First-principles data

BeCsAsO₄ in Pna2₁, orthorhombic
functional: r2SCAN meta-GGA
heat capacity at constant volume (50 K): 32.9 J/(mol K)
heat capacity at constant volume (100 K): 60.9 J/(mol K)
heat capacity at constant volume (200 K): 98.7 J/(mol K)
heat capacity at constant volume (298 K): 123.2 J/(mol K)
heat capacity at constant volume (600 K): 156.1 J/(mol K)
heat capacity at constant volume (1000 K): 167.3 J/(mol K)

K₃YB₂O₆ in Pnnm, orthorhombic
functional: r2SCAN meta-GGA
heat capacity at constant volume (50 K): 50 J/(mol K)
heat capacity at constant volume (100 K): 119 J/(mol K)
heat capacity at constant volume (200 K): 182 J/(mol K)
heat capacity at constant volume (298 K): 216 J/(mol K)
heat capacity at constant volume (600 K): 264 J/(mol K)
heat capacity at constant volume (1000 K): 284 J/(mol K)

V₃Mg₂O₈ in C2/m, monoclinic
functional: r2SCAN+U
heat capacity at constant volume (50 K): 18 J/(mol K)
heat capacity at constant volume (100 K): 75 J/(mol K)
heat capacity at constant volume (200 K): 179 J/(mol K)
heat capacity at constant volume (298 K): 238 J/(mol K)
heat capacity at constant volume (600 K): 298 J/(mol K)
heat capacity at constant volume (1000 K): 315 J/(mol K)

Ra₂H₂Te in I4/mmm, tetragonal
functional: r2SCAN+rVV10
heat capacity at constant volume (50 K): 55.0 J/(mol K)
heat capacity at constant volume (100 K): 69.0 J/(mol K)
heat capacity at constant volume (200 K): 80.0 J/(mol K)
heat capacity at constant volume (298 K): 92.5 J/(mol K)
heat capacity at constant volume (600 K): 113.0 J/(mol K)
heat capacity at constant volume (1000 K): 120.0 J/(mol K)

Ca₂GeBr₆ in P3̄1m, trigonal
functional: r2SCAN+rVV10
heat capacity at constant volume (50 K): 108.9 J/(mol K)
heat capacity at constant volume (100 K): 175.5 J/(mol K)
heat capacity at constant volume (200 K): 209.7 J/(mol K)
heat capacity at constant volume (298 K): 217.8 J/(mol K)
heat capacity at constant volume (600 K): 222.3 J/(mol K)
heat capacity at constant volume (1000 K): 224.1 J/(mol K)

chalcopyrite InAgSe₂
functional: r2SCAN+rVV10
heat capacity at constant volume (50 K): 46.0 J/(mol K)
heat capacity at constant volume (100 K): 74.8 J/(mol K)
heat capacity at constant volume (200 K): 92.0 J/(mol K)
heat capacity at constant volume (298 K): 96.0 J/(mol K)
heat capacity at constant volume (600 K): 98.8 J/(mol K)
heat capacity at constant volume (1000 K): 99.6 J/(mol K)

IrSr₃O₆ in R3̄, rhombohedral
functional: r2SCAN meta-GGA
heat capacity at constant volume (50 K): 39 J/(mol K)
heat capacity at constant volume (100 K): 96 J/(mol K)
heat capacity at constant volume (200 K): 168 J/(mol K)
heat capacity at constant volume (298 K): 203 J/(mol K)
heat capacity at constant volume (600 K): 236 J/(mol K)
heat capacity at constant volume (1000 K): 244 J/(mol K)

orthorhombic CrGdO₃
functional: r2SCAN+U
heat capacity at constant volume (50 K): 13.0 J/(mol K)
heat capacity at constant volume (100 K): 36.0 J/(mol K)
heat capacity at constant volume (200 K): 75.0 J/(mol K)
heat capacity at constant volume (298 K): 96.0 J/(mol K)
heat capacity at constant volume (600 K): 116.0 J/(mol K)
heat capacity at constant volume (1000 K): 121.5 J/(mol K)